Computed values

Task: estimate the HSE06+D3 result for F1 S1 Sb1 Se1 Sn1 (C2/m).
Answer: volume of the unit cell (20 atoms) 446.4 Å³ and volume per atom 22.32 Å³

Q: What does PET-MAD-S 1.6 (machine-learned potential) give for WO₂ (tungsten dioxide) (P2₁/c)?
A: The volume of the conventional unit cell (12 atoms) is 118.0 Å³.

Q: What does hybrid DFT (HSE06) give for ordered MgSiAs₀.₅P₁.₅ (C2)?
A: The unit cell volume (16 atoms) is 342.7 Å³.

Q: What does PET-OMat-S (machine-learned potential) give for Al1 Ca6 Ga2 Ir6 (Immm)?
A: The unit cell volume (30 atoms) is 624.5 Å³.

Task: estimate the optB88-vdW result for Nb1 Se2 Te2 W1 (P6̄m2).
Answer: unit-cell volume (6 atoms) 149.4 Å³ and volume per atom 24.90 Å³

Q: What does DFT (PBE) give for Ag3 B2 La1 (P6/mmm)?
A: The unit cell volume is 97.51 Å³ and the number of atoms in the cell is 6.

Task: estimate the PET-OMat-S (machine-learned potential) result for N3 Sc2 Y1 (C2/m).
Answer: unit cell volume 303.0 Å³ and number of atoms in the cell 24

Task: estimate the PET-OMAD-S (machine-learned potential) result for As1 Ca6 Cu6 P3 Sb2 (P6̄).
Answer: unit cell volume (Z = 1) 331.3 Å³